Computed values

DFT (PBEsol) run on half-Heusler ZrNiGe in F-43m finished: m_h* (harmonic average over directions) = 0.598 mₑ, isotropic shear modulus μ (Hill approximation) = 86.34 GPa, Young's modulus E in the Hill approximation = 217.8 GPa, C11 = 268.9 GPa, C12 = 93.77 GPa
DFT (PBE) run on HfSiC2 in No. 160, keeping the TiSiC2 lattice finished: m_h* (harmonic average over directions) = 1.052 mₑ
DFT (r2SCAN) run on Sr2TiPbO6 in No. 123 (remark: doubtful) finished: m_h* (harmonic average over directions) = 0.530 mₑ
DFT (PBEsol) run on MgZnSe2 in No. 156, -0.5% (0001) biaxial strain finished: m_h* (harmonic average over directions) = 0.335 mₑ, isotropic shear modulus μ (Hill approximation) = 18.95 GPa, Young's modulus E in the Hill approximation = 51.14 GPa, C11 = 84.01 GPa, C12 = 45.24 GPa
DFT (PBEsol) run on B1 sodium iodide, pressure: 1 GPa finished: m_h* (harmonic average over directions) = 0.691 mₑ, isotropic shear modulus μ (Hill approximation) = 10.81 GPa, Young's modulus E in the Hill approximation = 27.92 GPa, C11 = 48.11 GPa, C12 = 9.35 GPa [experiment: NaI (Fm-3m) at ambient pressure: Young's modulus = 22 GPa, C11 = 30.25 GPa, C12 = 9.12 GPa (single crystal, 300 K); NaI (rock salt, Fm-3m) at ambient pressure: shear modulus = 8.6 GPa (single crystal, 295 K, Hill average of single-crystal constants, ultrasonic pulse)]
DFT (PBE) run on TaNbN2 in No. 44 finished: m_h* (harmonic average over directions) = 0.164 mₑ
DFT (PBEsol) run on LiBGeO4 in I-4, +1.6% biaxial strain in the (001) plane, other dimensions held (remark: doubtful) finished: m_h* (harmonic average over directions) = 4.432 mₑ
DFT (PBEsol) run on rock salt sodium chloride, pressure: 4 GPa finished: m_h* (harmonic average over directions) = 1.111 mₑ
DFT (PBEsol) run on Al2PAs in No. 115 finished: m_h* (harmonic average over directions) = 0.281 mₑ, isotropic shear modulus μ (Hill approximation) = 42.73 GPa, Young's modulus E in the Hill approximation = 108.7 GPa, C11 = 145.1 GPa, C12 = 33.47 GPa
DFT (LDA) run on cesium silver antimony chloride double perovskite finished: m_h* (harmonic average over directions) = 0.395 mₑ
PW91 run on InAlO3 in No. 160, (0001) plane strained biaxially by +2.4%, remaining dimensions unchanged (remark: doubtful) finished: m_h* (harmonic average over directions) = 1.764 mₑ
DFT (PBEsol) run on anatase titanium dioxide, +2% (001) biaxial strain finished: m_h* (harmonic average over directions) = 1.382 mₑ, E_strain = 7.920 meV atom⁻¹, mean in-plane normal stress in the tension-positive convention = 5.828 GPa [experiment: unstrained TiO2 (anatase, I41/amd): hole mass = 0.8 m_e (298 K)]
DFT (r2SCAN) run on hexagonal perovskite rubidium nickel chloride, -2.25% (0001) biaxial strain (remark: doubtful) finished: m_h* (harmonic average over directions) = 1.309 mₑ
PW91 run on boron nitride (BN) in No. 216, +1% (111) biaxial strain finished: m_h* (harmonic average over directions) = 0.527 mₑ, E_strain = 3.572 meV atom⁻¹, mean in-plane normal stress in the tension-positive convention = 9.859 GPa
DFT (PBEsol) run on rhombohedral KNbO3 in R3m, -0.75% biaxial strain in the (0001) plane (remark: doubtful) finished: m_h* (harmonic average over directions) = 1.461 mₑ
DFT (LDA) run on PbZnO2 in No. 99, isolated sheet, 1L nanosheet finished: m_h* (harmonic average over directions) = 0.547 mₑ